r2SCAN+rVV10 predicts that AgGa4SnSb3 in P-43m has a volume of the conventional unit cell of 240.6 Å³ and a number of atoms in the cell of 9.